Simulation summary

r2SCAN+rVV10 run on orthorhombic Al2 Ca1 Se4 (space group Cccm) finished: rms displacement of Ca along the a axis at 298 K = 0.144 Å, root mean square displacement (RMSD) of Ca along the crystallographic b axis at 298 K = 0.125 Å, root mean square atomic displacement (Ca, ∥ c, 298 K) = 0.119 Å, rms displacement of Al along the a axis at 298 K = 0.083 Å, root mean square displacement (RMSD) of Al along the crystallographic b axis at 298 K = 0.109 Å, root mean square atomic displacement (Al, ∥ c, 298 K) = 0.112 Å
r2SCAN+rVV10 run on orthorhombic Ca2 Se4 Si1 (space group Pnma) finished: rms displacement of Ca along the a axis at 298 K = 0.136 Å, root mean square displacement (RMSD) of Ca along the crystallographic b axis at 298 K = 0.123 Å, root mean square atomic displacement (Ca, ∥ c, 298 K) = 0.120 Å, rms displacement of Si along the a axis at 298 K = 0.110 Å, root mean square displacement (RMSD) of Si along the crystallographic b axis at 298 K = 0.108 Å, root mean square atomic displacement (Si, ∥ c, 298 K) = 0.092 Å
r2SCAN+U run on rhombohedral Ca1 Ni2 O6 Te1 (space group R3) finished: root mean square atomic displacement (Ca, ∥ c, 298 K) = 0.078 Å, √⟨u_⊥c²⟩ of Ca at 298 K = 0.074 Å, root mean square atomic displacement (Ni, ∥ c, 298 K) = 0.071 Å, √⟨u_⊥c²⟩ of Ni at 298 K = 0.068 Å, root mean square atomic displacement (Te, ∥ c, 298 K) = 0.055 Å, √⟨u_⊥c²⟩ of Te at 298 K = 0.054 Å
r2SCAN meta-GGA run on monoclinic As1 F1 O4 Zr1 (space group C2/m) finished: rms displacement of Zr along the a axis at 298 K = 0.064 Å, root mean square displacement (RMSD) of Zr along the crystallographic b axis at 298 K = 0.062 Å, root mean square atomic displacement (Zr, ∥ c, 298 K) = 0.069 Å, rms displacement of As along the a axis at 298 K = 0.061 Å, root mean square displacement (RMSD) of As along the crystallographic b axis at 298 K = 0.067 Å, root mean square atomic displacement (As, ∥ c, 298 K) = 0.058 Å
r2SCAN meta-GGA run on monoclinic aluminum niobate (space group C2/m) finished: rms displacement of O along the a axis at 298 K = 0.076 Å, root mean square displacement (RMSD) of O along the crystallographic b axis at 298 K = 0.079 Å, root mean square atomic displacement (O, ∥ c, 298 K) = 0.072 Å
r2SCAN+rVV10 run on Ca3Se2S (space group P-3m1) finished: root mean square atomic displacement (Ca, ∥ c, 298 K) = 0.092 Å, √⟨u_⊥c²⟩ of Ca at 298 K = 0.092 Å, root mean square atomic displacement (Se, ∥ c, 298 K) = 0.087 Å, √⟨u_⊥c²⟩ of Se at 298 K = 0.087 Å, root mean square atomic displacement (S, ∥ c, 298 K) = 0.089 Å, √⟨u_⊥c²⟩ of S at 298 K = 0.088 Å
r2SCAN+U run on orthorhombic TbMnO3 (terbium manganite) (space group Pnma) finished: rms displacement of O along the a axis at 298 K = 0.078 Å, root mean square displacement (RMSD) of O along the crystallographic b axis at 298 K = 0.074 Å, root mean square atomic displacement (O, ∥ c, 298 K) = 0.073 Å
r2SCAN meta-GGA run on monoclinic As1 P1 Si1 Zn1 (space group Cc) finished: rms displacement of Zn along the a axis at 298 K = 0.095 Å, root mean square displacement (RMSD) of Zn along the crystallographic b axis at 298 K = 0.096 Å, root mean square atomic displacement (Zn, ∥ c, 298 K) = 0.098 Å, rms displacement of Si along the a axis at 298 K = 0.079 Å, root mean square displacement (RMSD) of Si along the crystallographic b axis at 298 K = 0.080 Å, root mean square atomic displacement (Si, ∥ c, 298 K) = 0.078 Å
r2SCAN meta-GGA run on orthorhombic Ag1 Hf2 O8 Te1 (space group Cmmm) finished: rms displacement of Ag along the a axis at 298 K = 0.067 Å, root mean square displacement (RMSD) of Ag along the crystallographic b axis at 298 K = 0.102 Å, root mean square atomic displacement (Ag, ∥ c, 298 K) = 0.059 Å, rms displacement of Hf along the a axis at 298 K = 0.077 Å, root mean square displacement (RMSD) of Hf along the crystallographic b axis at 298 K = 0.056 Å, root mean square atomic displacement (Hf, ∥ c, 298 K) = 0.056 Å
r2SCAN meta-GGA run on trigonal Ag1 As1 O6 Se1 (space group P312) finished: root mean square atomic displacement (O, ∥ c, 298 K) = 0.101 Å, √⟨u_⊥c²⟩ of O at 298 K = 0.081 Å
r2SCAN meta-GGA run on orthorhombic Ag1 Ca1 O4 V1 (space group Pnma) finished: rms displacement of Ag along the a axis at 298 K = 0.117 Å, root mean square displacement (RMSD) of Ag along the crystallographic b axis at 298 K = 0.216 Å, root mean square atomic displacement (Ag, ∥ c, 298 K) = 0.122 Å, rms displacement of Ca along the a axis at 298 K = 0.083 Å, root mean square displacement (RMSD) of Ca along the crystallographic b axis at 298 K = 0.100 Å, root mean square atomic displacement (Ca, ∥ c, 298 K) = 0.099 Å
r2SCAN+U run on monoclinic Mg1 O6 V1 Y2 (space group P21/c) finished: rms displacement of Y along the a axis at 298 K = 0.070 Å, root mean square displacement (RMSD) of Y along the crystallographic b axis at 298 K = 0.062 Å, root mean square atomic displacement (Y, ∥ c, 298 K) = 0.069 Å, rms displacement of Mg along the a axis at 298 K = 0.066 Å, root mean square displacement (RMSD) of Mg along the crystallographic b axis at 298 K = 0.066 Å, root mean square atomic displacement (Mg, ∥ c, 298 K) = 0.063 Å
r2SCAN+U run on monoclinic Ni1 O6 Sb1 Sn1 (space group C2/c) finished: rms displacement of Ni along the a axis at 298 K = 0.115 Å, root mean square displacement (RMSD) of Ni along the crystallographic b axis at 298 K = 0.063 Å, root mean square atomic displacement (Ni, ∥ c, 298 K) = 0.093 Å, rms displacement of Sn along the a axis at 298 K = 0.059 Å, root mean square displacement (RMSD) of Sn along the crystallographic b axis at 298 K = 0.060 Å, root mean square atomic displacement (Sn, ∥ c, 298 K) = 0.080 Å
r2SCAN+rVV10 run on monoclinic As1 Ba2 Bi1 Zn1 (space group P21/m) finished: rms displacement of Bi along the a axis at 298 K = 0.127 Å, root mean square displacement (RMSD) of Bi along the crystallographic b axis at 298 K = 0.103 Å, root mean square atomic displacement (Bi, ∥ c, 298 K) = 0.132 Å, rms displacement of As along the a axis at 298 K = 0.122 Å, root mean square displacement (RMSD) of As along the crystallographic b axis at 298 K = 0.109 Å, root mean square atomic displacement (As, ∥ c, 298 K) = 0.124 Å
r2SCAN meta-GGA run on monoclinic Cu1 S2 Sc1 (space group C2/m) finished: rms displacement of S along the a axis at 298 K = 0.080 Å, root mean square displacement (RMSD) of S along the crystallographic b axis at 298 K = 0.082 Å, root mean square atomic displacement (S, ∥ c, 298 K) = 0.084 Å
r2SCAN meta-GGA run on YNiGa4 (space group Cmcm) finished: rms displacement of Ga along the a axis at 298 K = 0.095 Å, root mean square displacement (RMSD) of Ga along the crystallographic b axis at 298 K = 0.090 Å, root mean square atomic displacement (Ga, ∥ c, 298 K) = 0.099 Å
r2SCAN meta-GGA run on In2CrS4 (space group Imma) finished: rms displacement of In along the a axis at 298 K = 0.109 Å, root mean square displacement (RMSD) of In along the crystallographic b axis at 298 K = 0.096 Å, root mean square atomic displacement (In, ∥ c, 298 K) = 0.105 Å, rms displacement of Cr along the a axis at 298 K = 0.101 Å, root mean square displacement (RMSD) of Cr along the crystallographic b axis at 298 K = 0.093 Å, root mean square atomic displacement (Cr, ∥ c, 298 K) = 0.110 Å
r2SCAN+rVV10 run on rhombohedral Pt2 Te3 (space group R-3m) finished: root mean square atomic displacement (Pt, ∥ c, 298 K) = 0.085 Å, √⟨u_⊥c²⟩ of Pt at 298 K = 0.069 Å, root mean square atomic displacement (Te, ∥ c, 298 K) = 0.088 Å, √⟨u_⊥c²⟩ of Te at 298 K = 0.078 Å
r2SCAN meta-GGA run on Sr6Sc2Al4O15 (space group C2) finished: rms displacement of Al along the a axis at 298 K = 0.065 Å, root mean square displacement (RMSD) of Al along the crystallographic b axis at 298 K = 0.062 Å, root mean square atomic displacement (Al, ∥ c, 298 K) = 0.062 Å, rms displacement of O along the a axis at 298 K = 0.093 Å, root mean square displacement (RMSD) of O along the crystallographic b axis at 298 K = 0.095 Å, root mean square atomic displacement (O, ∥ c, 298 K) = 0.091 Å
r2SCAN meta-GGA run on rhombohedral B2 Ge1 Mg1 O6 (space group R-3) finished: root mean square atomic displacement (Mg, ∥ c, 298 K) = 0.070 Å, √⟨u_⊥c²⟩ of Mg at 298 K = 0.070 Å, root mean square atomic displacement (Ge, ∥ c, 298 K) = 0.057 Å, √⟨u_⊥c²⟩ of Ge at 298 K = 0.050 Å, root mean square atomic displacement (B, ∥ c, 298 K) = 0.070 Å, √⟨u_⊥c²⟩ of B at 298 K = 0.057 Å
r2SCAN+rVV10 run on 2H-lead iodide finished: root mean square atomic displacement (Pb, ∥ c, 298 K) = 0.206 Å, √⟨u_⊥c²⟩ of Pb at 298 K = 0.162 Å, root mean square atomic displacement (I, ∥ c, 298 K) = 0.172 Å, √⟨u_⊥c²⟩ of I at 298 K = 0.179 Å
r2SCAN meta-GGA run on BeCdSn2P4 (space group I-4) finished: root mean square atomic displacement (Be, ∥ c, 298 K) = 0.099 Å, √⟨u_⊥c²⟩ of Be at 298 K = 0.101 Å, root mean square atomic displacement (Cd, ∥ c, 298 K) = 0.104 Å, √⟨u_⊥c²⟩ of Cd at 298 K = 0.105 Å, root mean square atomic displacement (Sn, ∥ c, 298 K) = 0.085 Å, √⟨u_⊥c²⟩ of Sn at 298 K = 0.088 Å
r2SCAN meta-GGA run on triclinic Al1 Ba2 Cu2 F12 (space group P-1) finished: rms displacement of Al along the a axis at 298 K = 0.077 Å, root mean square displacement (RMSD) of Al along the crystallographic b axis at 298 K = 0.081 Å, root mean square atomic displacement (Al, ∥ c, 298 K) = 0.085 Å, rms displacement of F along the a axis at 298 K = 0.112 Å, root mean square displacement (RMSD) of F along the crystallographic b axis at 298 K = 0.108 Å, root mean square atomic displacement (F, ∥ c, 298 K) = 0.108 Å
r2SCAN meta-GGA run on trigonal O1 Zr6 (space group P-31m) finished: root mean square atomic displacement (Zr, ∥ c, 298 K) = 0.072 Å, √⟨u_⊥c²⟩ of Zr at 298 K = 0.075 Å, root mean square atomic displacement (O, ∥ c, 298 K) = 0.075 Å, √⟨u_⊥c²⟩ of O at 298 K = 0.075 Å